First-principles data

[AM05] SrRh2B2N (I4/mmm): unit cell volume = 147.9 Å³, number of atoms in the cell = 12